DFT results

| crystal | space group | theory | result |
|---|---|---|---|
| orthorhombic LaIr₂B₂ | Fddd, No. 70 | r2SCAN | product of resistivity and electron mean free path along the least favourable axis 23.6 ×10⁻¹⁶ Ω m² |
| tetragonal CaFeCuC | P4/nmm, No. 129 | r2SCAN | product of resistivity and electron mean free path along the least favourable axis 70.6 ×10⁻¹⁶ Ω m² |
| monoclinic Mg₃Au₄In₇ | C2/m, No. 12 | r2SCAN | product of resistivity and electron mean free path along the least favourable axis 16.5 ×10⁻¹⁶ Ω m² |
| ZrTiSe | P4/nmm | r2SCAN | product of resistivity and electron mean free path along the least favourable axis 74.8 ×10⁻¹⁶ Ω m² |
| triclinic Mg₄Ag₂Zn₂Ga | P1̄, No. 2 | r2SCAN | product of resistivity and electron mean free path along the least favourable axis 22.4 ×10⁻¹⁶ Ω m² |
| tetragonal TaMnFe₂C | P4/mmm, No. 123 | r2SCAN | product of resistivity and electron mean free path along the least favourable axis 48.0 ×10⁻¹⁶ Ω m² |
| tetragonal Mn₂CrGa | P4/mmm, No. 123 | r2SCAN | product of resistivity and electron mean free path along the least favourable axis 16.6 ×10⁻¹⁶ Ω m²; transport spin polarisation 27 % |
| monoclinic Y₃FeZn | C2/m, No. 12 | r2SCAN | product of resistivity and electron mean free path along the least favourable axis 35.0 ×10⁻¹⁶ Ω m²; transport spin polarisation 7 % |
| Y2Cu3ZnGe4 | P-4m2 | r2SCAN | product of resistivity and electron mean free path along the least favourable axis 46.5 ×10⁻¹⁶ Ω m² |
| monoclinic La₄SnSeS₂ | P2/m, No. 10 | r2SCAN+rVV10 | product of resistivity and electron mean free path along the least favourable axis 36.8 ×10⁻¹⁶ Ω m² |
| monoclinic Ti₃Ni₅P₄ | Pm, No. 6 | r2SCAN | product of resistivity and electron mean free path along the least favourable axis 40.6 ×10⁻¹⁶ Ω m² |
| orthorhombic MnPd₄Pt | Cmmm, No. 65 | r2SCAN | product of resistivity and electron mean free path along the least favourable axis 11.6 ×10⁻¹⁶ Ω m²; transport spin polarisation 31 % |
| tetragonal Ba₂AgAu₃In₄ | P4̄m2, No. 115 | r2SCAN | product of resistivity and electron mean free path along the least favourable axis 30.0 ×10⁻¹⁶ Ω m² |
| tetragonal Ta₂MnFeIr₂Zn₂ | P4̄m2, No. 115 | r2SCAN | product of resistivity and electron mean free path along the least favourable axis 33.0 ×10⁻¹⁶ Ω m²; transport spin polarisation 20 % |
| TaNb6Rh | Amm2 | r2SCAN | product of resistivity and electron mean free path along the least favourable axis 8.68 ×10⁻¹⁶ Ω m² |
| trigonal Ca₂MgNiGa₆ | P3̄m1, No. 164 | r2SCAN | product of resistivity and electron mean free path along the least favourable axis 19.5 ×10⁻¹⁶ Ω m² |
| monoclinic VW₃P₈ | Cm, No. 8 | r2SCAN | product of resistivity and electron mean free path along the least favourable axis 63.3 ×10⁻¹⁶ Ω m²; transport spin polarisation 35 % |
| monoclinic Ca₄IrCu | C2/c, No. 15 | r2SCAN | product of resistivity and electron mean free path along the least favourable axis 35.0 ×10⁻¹⁶ Ω m² |
| tetragonal TiNb₄Ir₅ | P4/mmm, No. 123 | r2SCAN | product of resistivity and electron mean free path along the least favourable axis 11.2 ×10⁻¹⁶ Ω m² |
| orthorhombic NbCr₂Pt₈ | Immm, No. 71 | r2SCAN | product of resistivity and electron mean free path along the least favourable axis 37.5 ×10⁻¹⁶ Ω m² |
| tetragonal Ag₉Zn₂Al | P4/mmm, No. 123 | r2SCAN | product of resistivity and electron mean free path along the least favourable axis 10.8 ×10⁻¹⁶ Ω m² |
| tetragonal Pd₁₄ZnAl | P4/mmm, No. 123 | r2SCAN | product of resistivity and electron mean free path along the least favourable axis 10.8 ×10⁻¹⁶ Ω m² |
| orthorhombic LuIrSi | Pnma, No. 62 | r2SCAN | product of resistivity and electron mean free path along the least favourable axis 44.8 ×10⁻¹⁶ Ω m² |
| Y3Rh2Si4 | C2/m | r2SCAN | product of resistivity and electron mean free path along the least favourable axis 34.4 ×10⁻¹⁶ Ω m² |